Computed values

PET-MAD-S 1.6 (machine-learned potential) run on La1 Th3 Zn2 in Fmm2 finished: volume of the unit cell = 653.3 Å³, number of atoms in the cell = 24, volume per atom = 27.22 Å³
r2SCAN+SOC run on Li2 Pt1 Sn1 in F-43m finished: volume of the unit cell = 249.7 Å³, number of formula units Z = 4
DFT-HSE06 run on Au1 Cs1 Hg1 Te2 in Cmme finished: volume of the unit cell (20 atoms) = 779.2 Å³
PET-MAD-S 1.6 (machine-learned potential) run on Cu8 Ir1 in I4/mmm finished: volume of the unit cell = 213.0 Å³, number of formula units Z = 2, volume per atom = 11.84 Å³